DFT results

When Fe_In in cubic ordered InAs0.875P0.125 [F-43m] (site multiplicity 16, Wyckoff letter e, coordinates 0.62 0.62 0.62) is calculated with r²SCAN+rVV10 with HSE06 band edges, the number of singly occupied orbitals in the 0 charge state is 5.

We ran r²SCAN with HSE06 band edges on V_La in delafossite LaCuO2 [R-3m] and found that its number of singly occupied orbitals in the -1 charge state is 2, its number of singly occupied orbitals in the -2 charge state is 1 and its number of singly occupied orbitals in the -3 charge state is 0.00.

When Al_Si in triclinic lanthanum disilicate [P1] (Wyck. 1a, frac. coords. 0.58 0.44 0.36) is calculated with r²SCAN with HSE06 band edges, the number of singly occupied orbitals in the +2 charge state is 1, the number of singly occupied orbitals in the +1 charge state is 0.00, the number of singly occupied orbitals in the 0 charge state is 1 and the number of singly occupied orbitals in the -1 charge state is 0.00.

When P_Se in rhombohedral ScSiSe3 [R-3] is calculated with r²SCAN+rVV10 with HSE06 band edges, the number of singly occupied orbitals in the +1 charge state is 0.00, the number of singly occupied orbitals in the 0 charge state is 1 and the number of singly occupied orbitals in the -1 charge state is 0.00.

We ran r²SCAN+rVV10 with HSE06 band edges on Sb_Te in orthorhombic Rb2Te3 [Pnma] (on the 4c site with fractional coordinates (0.38, 0.25, 0.17)) and found that its number of singly occupied orbitals in the +1 charge state is 0.00, its number of singly occupied orbitals in the 0 charge state is 1 and its number of singly occupied orbitals in the -1 charge state is 0.00.

We ran r²SCAN with HSE06 band edges on N on O's site in BaAl2O(BO3)2 [R32] (site 18f at 0.03 0.57 0.93) and found that its number of singly occupied orbitals in the +1 charge state is 2, its number of singly occupied orbitals in the 0 charge state is 1 and its number of singly occupied orbitals in the -1 charge state is 0.00.

We ran r²SCAN with HSE06 band edges on interstitial Ta in LaTaO4 [Cmc21] (remark: further charges may be stable; The perfect crystal gains by a distortion that a defect or a carrier set off in another calculation, so it is probably unstable at 0 K, and these numbers are for the undistorted form) and found that its number of singly occupied orbitals in the +5 charge state is 0.00 and its number of singly occupied orbitals in the +4 charge state is 1.

We ran r²SCAN with HSE06 band edges on N on S's site in CdBeS2 [I-42d] and found that its number of singly occupied orbitals in the +2 charge state is 1, its number of singly occupied orbitals in the +1 charge state is 0.00, its number of singly occupied orbitals in the 0 charge state is 1 and its number of singly occupied orbitals in the -1 charge state is 0.00.

We ran r²SCAN with HSE06 band edges on N_O in zinc oxide and found that its number of singly occupied orbitals in the +1 charge state is 2, its number of singly occupied orbitals in the 0 charge state is 1 and its number of singly occupied orbitals in the -1 charge state is 0.00.

We ran r²SCAN with HSE06 band edges on V_N in trigonal ordered Ga0.5Al0.5N [P3m1] (on the 1b lattice site, (x, y, z) = (1/3, 2/3, 0.87)) and found that its number of singly occupied orbitals in the +3 charge state is 0.00, its number of singly occupied orbitals in the +2 charge state is 1, its number of singly occupied orbitals in the +1 charge state is 0.00, its number of singly occupied orbitals in the 0 charge state is 1 and its number of singly occupied orbitals in the -1 charge state is 0.00.

When Si_V in monoclinic lanthanum vanadate is calculated with r²SCAN with HSE06 band edges (remark: further charges may be stable), the number of singly occupied orbitals in the 0 charge state is 1 and the number of singly occupied orbitals in the -1 charge state is 0.00.

We ran r²SCAN with HSE06 band edges on Cl on O's site in BaWO4 [P21/c] (site 4e at 0.14 0.75 0.71) (remark: further charges may be stable) and found that its number of singly occupied orbitals in the +1 charge state is 0.00 and its number of singly occupied orbitals in the 0 charge state is 1.

We ran r²SCAN with HSE06 band edges on Ca_i in orthorhombic CaY2O4 [Cmcm] (remark: further charges may be stable) and found that its number of singly occupied orbitals in the +2 charge state is 0.00 and its number of singly occupied orbitals in the +1 charge state is 1.

When V_S in rhombohedral platinum disulfide [R-3m] is calculated with r²SCAN+rVV10 with HSE06 band edges (remark: further charges may be stable), the number of singly occupied orbitals in the +1 charge state is 1, the number of singly occupied orbitals in the 0 charge state is 0.00 and the number of singly occupied orbitals in the -1 charge state is 1.

When Se_I in triclinic TaTe4I [P-1] is calculated with r²SCAN+rVV10 with HSE06 band edges, the number of singly occupied orbitals in the +1 charge state is 0.00, the number of singly occupied orbitals in the 0 charge state is 1 and the number of singly occupied orbitals in the -1 charge state is 0.00.

We ran r²SCAN with HSE06 band edges on Mn_Ti in cubic thulium titanate [Fd-3m] (remark: further charges may be stable) and found that its number of singly occupied orbitals in the +3 charge state is 0.00, its number of singly occupied orbitals in the 0 charge state is 3, its number of singly occupied orbitals in the -1 charge state is 4 and its number of singly occupied orbitals in the -2 charge state is 5.

When Li_Zn in tetragonal zinc cyanamide [I-42d] is calculated with r²SCAN with HSE06 band edges (remark: further charges may be stable), the number of singly occupied orbitals in the 0 charge state is 1 and the number of singly occupied orbitals in the -1 charge state is 0.00.

We ran r²SCAN with HSE06 band edges on Al_Ge in type-II clathrate germanium (96g site at (0.07, 0.07, 0.37)) and found that its number of singly occupied orbitals in the 0 charge state is 1 and its number of singly occupied orbitals in the -1 charge state is 0.00.

When V_Sb in monoclinic YSbSe3 [P21/m] is calculated with r²SCAN+rVV10 with HSE06 band edges, the number of singly occupied orbitals in the -2 charge state is 1 and the number of singly occupied orbitals in the -3 charge state is 0.00.

We ran r²SCAN with HSE06 band edges on V_W in monoclinic CuInW2O8 [C2/c] (remark: further charges may be stable) and found that its number of singly occupied orbitals in the -4 charge state is 2, its number of singly occupied orbitals in the -5 charge state is 1 and its number of singly occupied orbitals in the -6 charge state is 0.00.

We ran r²SCAN+rVV10 with HSE06 band edges on In vacancy in chalcopyrite AgInSe2 [I-42d] and found that its number of singly occupied orbitals in the +2 charge state is 1, its number of singly occupied orbitals in the +1 charge state is 0.00, its number of singly occupied orbitals in the -1 charge state is 0.00 and its number of singly occupied orbitals in the -3 charge state is 0.00.

We ran r²SCAN with HSE06 band edges on Cr_Hf in hexagonal Hf2N2Se [P63/mmc] and found that its number of singly occupied orbitals in the 0 charge state is 2, its number of singly occupied orbitals in the -1 charge state is 3 and its number of singly occupied orbitals in the -2 charge state is 4.

When interstitial Se in Mg2GeSe4 [Pnma] is calculated with r²SCAN with HSE06 band edges (remark: further charges may be stable), the number of singly occupied orbitals in the +2 charge state is 0.00, the number of singly occupied orbitals in the +1 charge state is 1, the number of singly occupied orbitals in the 0 charge state is 0.00 and the number of singly occupied orbitals in the -2 charge state is 0.00.

When Al_Ta in titanite-type CaAlTaO5 is calculated with r²SCAN with HSE06 band edges, the number of singly occupied orbitals in the -1 charge state is 1 and the number of singly occupied orbitals in the -2 charge state is 0.00.